Simulation summary

Within r²SCAN, RbAmO₂F₂ (R-3m, no. 166) is found to have a cell volume V (hexagonal axes) of 313.0 Å³ and a number of formula units Z of 3.
Within PET-MAD-S 1.6+D3(BJ) (machine-learned potential), In₃Al₂As₃Sb₂ (Imm2, no. 44) is found to have a cell volume V of 563.8 Å³ and a number of formula units Z of 2.
willemite-II Si3N4 (I-43d) was studied in PET-OMAD-S+D3(BJ) (machine-learned potential), where its cell volume (Z = 4) equals 265.5 Å³.
Within SevenNet-l3i5 (machine-learned potential), Ba₂HfZrO₆ (Fm-3m, no. 225) is found to have a conventional cell volume (40 atoms) of 605.2 Å³ and a volume per atom of 15.13 Å³.
Within r²SCAN, Hg3S2Se (Immm) is found to have a volume of the unit cell of 262.9 Å³ and a number of atoms in the cell of 12.
CdZnS₂ (P-4m2, no. 115) was studied in Stillinger-Weber (force field), where its unit cell volume (4 atoms) equals 88.62 Å³.
Within r²SCAN, BaTiO (I4/mmm, no. 139) is found to have a unit cell volume (36 atoms) of 715.3 Å³ and a volume per atom of 19.87 Å³.
Within LDA, LaTe₃ (Cmcm, no. 63) is found to have a cell volume of 498.8 Å³ and a number of formula units Z of 4.
Within r²SCAN, Mg₆CuAu₅ (Cmmm, no. 65) is found to have a volume of the conventional unit cell of 411.4 Å³ and a number of formula units Z of 2.
GdCrO₄ zircon was studied in r²SCAN, where its cell volume V equals 325.7 Å³ and its number of atoms in the cell equals 24.
Hg₂SnGeSb₃P (P1, no. 1) was studied in MACE-MPA-0 (machine-learned potential), where its volume of the conventional unit cell equals 251.9 Å³ and its number of atoms in the cell equals 8.
MgCdSe₂ (P-4m2, no. 115) was studied in r²SCAN, where its unit cell volume equals 110.1 Å³, its number of formula units Z equals 1 and its volume per atom equals 27.52 Å³.
K₂Pb₂Te₃ (I2₁3, no. 199) was studied in r2SCAN+rVV10, where its unit cell volume (Z = 4) equals 990.1 Å³.
NaMg₂AlSe₄ (I-42m, no. 121) was studied in r²SCAN, where its volume of the conventional unit cell equals 422.3 Å³ and its number of atoms in the cell equals 16.
Tl2Ca3Cl8 (C2/m) was studied in r²SCAN, where its unit-cell volume equals 844.5 Å³ and its number of formula units Z equals 2.
HfNb₄C₃N₂ (R-3m, no. 166) was studied in r²SCAN, where its unit-cell volume (hexagonal axes) equals 338.1 Å³ and its number of atoms in the cell equals 30.
ScAg₅ (P4/mmm, no. 123) was studied in HSE06, where its volume of the unit cell (Z = 1) equals 111.1 Å³ and its volume per atom equals 18.52 Å³.
AuSn3 (Pm-3m) was studied in PBEsol, where its volume of the unit cell equals 95.96 Å³ and its number of atoms in the cell equals 4.
CsGaC₂O₆ (P-1, no. 2) was studied in HSE06, where its unit cell volume (10 atoms) equals 137.8 Å³.
Within PET-MAD-S 1.6 (machine-learned potential), GaAlN₂ (C2/m, no. 12) is found to have a cell volume of 211.1 Å³ and a number of formula units Z of 6.
Within optB86b-vdW, Pt2Cu (P-3m1) is found to have a volume of the conventional unit cell (3 atoms) of 42.90 Å³.
Mn₅Co₃B₃₂ (P2/m, no. 10) was studied in r²SCAN, where its unit cell volume (40 atoms) equals 288.4 Å³.
Zr15TaO32 (P1) was studied in r²SCAN, where its cell volume (48 atoms) equals 564.0 Å³.
GaAl₂MoTe₆ (P1, no. 1) was studied in r2SCAN+rVV10, where its cell volume V equals 2378 Å³ and its number of formula units Z equals 8.
Within PBE, CaF2-type PtGa₂ is found to have a unit cell volume of 216.8 Å³, a number of formula units Z of 4 and a volume per atom of 18.06 Å³.
PuCo₂ (Fd-3m, no. 227) was studied in PBEsol (remark: doubtful), where its volume of the conventional unit cell equals 328.1 Å³ and its number of atoms in the cell equals 24.
LaZnSi (P-6m2) was studied in SCAN+rVV10, where its volume of the unit cell equals 66.67 Å³, its number of atoms in the cell equals 3 and its volume per atom equals 22.22 Å³.
Mo₂S₃Te (P-6m2, no. 187) was studied in MACE-MPA-0+D3(BJ) (machine-learned potential), where its unit-cell volume (12 atoms) equals 228.5 Å³ and its volume per atom equals 19.05 Å³.
Within r²SCAN, Co₂OsSi (F-43m, no. 216) is found to have a volume of the conventional unit cell (16 atoms) of 188.8 Å³.
Within r²SCAN, Cu2Zn3 (P-3m1) is found to have a volume of the conventional unit cell (Z = 1) of 70.74 Å³ and a volume per atom of 14.15 Å³.
Within r²SCAN, RaO (P63/mmc) is found to have a unit cell volume of 90.88 Å³ and a number of atoms in the cell of 4.
Within r²SCAN, La2YB10O19 (C2) is found to have a unit cell volume of 666.9 Å³ and a number of formula units Z of 2.